| Compound | Symmetry | Theory | Shortest Mn–Ge bond length [Å] | Smallest manganese–manganese separation d_min [Å] |
|---|---|---|---|---|
| Ge₈Mn₁₁ | Pnma | r²SCAN | 2.43 | 2.50 |